Calculated properties

crystal  space group  method  result
F5 Mn3 O1  No. 8  r²SCAN+U  closest Mn–O contact distance 1.82 Å; closest Mn–F contact distance 2.00 Å
Fr2OsF6  P-3m1  r2SCAN meta-GGA  closest Os–F contact distance 1.95 Å; closest Fr–F contact distance 3.23 Å
Pd5 Si1 Zr1  No. 123  r2SCAN meta-GGA  closest Pd–Si contact distance 2.46 Å; closest Zr–Pd contact distance 2.82 Å
Cl8 Fe2 K1 Rb1  No. 12  r²SCAN+U+rVV10  closest Fe–Cl contact distance 2.20 Å; closest K–Cl contact distance 3.16 Å; closest Rb–Cl contact distance 3.29 Å
Al1 Ge3 Y3  No. 63  r2SCAN meta-GGA  nearest-neighbour spacing d(Ge–Ge) 2.61 Å; closest Al–Ge contact distance 2.68 Å; closest Y–Ge contact distance 2.91 Å
B2 AgF  -  r2SCAN meta-GGA  closest Ag–F contact distance 2.58 Å
Am5 Li1 Se8  No. 82  r2SCAN meta-GGA  closest Li–Se contact distance 2.89 Å; closest Am–Se contact distance 2.92 Å
Sr2Zn2In  C2/c  r2SCAN meta-GGA  nearest-neighbour spacing d(Zn–Zn) 2.58 Å; closest Zn–In contact distance 2.90 Å; closest Sr–Zn contact distance 3.29 Å
O6 Pd2 Pu1  No. 162  r2SCAN meta-GGA  closest Pd–O contact distance 1.99 Å; closest Pu–O contact distance 2.23 Å
Br4 Cs1 Sc1  No. 15  r²SCAN+rVV10  closest Sc–Br contact distance 2.54 Å; closest Cs–Br contact distance 3.48 Å
Bi1 Ni1 O6 Pu1  No. 163  r²SCAN+U  closest Pu–O contact distance 2.01 Å; closest Ni–O contact distance 2.07 Å; closest Bi–O contact distance 2.35 Å
Ag2 Ba2 Hf1 Se5  No. 12  r²SCAN+rVV10  closest Ag–Se contact distance 2.63 Å; closest Hf–Se contact distance 2.66 Å; closest Ba–Se contact distance 3.18 Å
K1 N2 Ta1  No. 122  r2SCAN meta-GGA  closest Ta–N contact distance 1.93 Å; closest K–N contact distance 2.89 Å
Er1 Ge2 Ir1  No. 71  r2SCAN meta-GGA  nearest-neighbour spacing d(Ge–Ge) 2.45 Å; closest Ir–Ge contact distance 2.45 Å; closest Er–Ge contact distance 2.91 Å; closest Er–Ir contact distance 3.14 Å
Cd1 Np1 O6 V1  No. 15  r²SCAN+U  closest V–O contact distance 1.71 Å; closest Np–O contact distance 1.85 Å; closest Cd–O contact distance 2.20 Å
Tl4CoBr6  Cc  r²SCAN+U+rVV10  closest Co–Br contact distance 2.38 Å; closest Tl–Br contact distance 3.10 Å
Bi2 F1 In1 S4  No. 12  r²SCAN+rVV10  closest In–S contact distance 2.52 Å; closest Bi–S contact distance 2.69 Å; closest Bi–F contact distance 2.80 Å
ScCuBi2  P4/nmm  r2SCAN meta-GGA  closest Cu–Bi contact distance 2.73 Å; nearest-neighbour spacing d(Bi–Bi) 3.13 Å; closest Sc–Cu contact distance 3.14 Å
La1 O11 Sr2 Ta3  No. 71  r2SCAN meta-GGA  closest Ta–O contact distance 1.86 Å; closest Sr–O contact distance 2.49 Å; closest La–O contact distance 2.61 Å
Fe2 Mg1 O6 Pa1  No. 146  r²SCAN+U  closest Fe–O contact distance 1.98 Å; closest Mg–O contact distance 2.11 Å; closest Pa–O contact distance 2.15 Å
Ba1 O8 Se1 V2  No. 62  r2SCAN meta-GGA  closest V–O contact distance 1.59 Å; closest Se–O contact distance 1.65 Å; closest Ba–O contact distance 2.69 Å
alpha-NaCuPO<sub>4</sub>  -  r2SCAN meta-GGA  closest P–O contact distance 1.53 Å; closest Cu–O contact distance 1.91 Å; closest Na–O contact distance 2.42 Å
Hg2SeS  I-42d  r²SCAN+rVV10  closest Hg–S contact distance 2.56 Å; closest Hg–Se contact distance 2.66 Å
Cl6 Cr2 Cs1  No. 162  r²SCAN+U+rVV10  closest Cr–Cl contact distance 2.42 Å; closest Cs–Cl contact distance 3.42 Å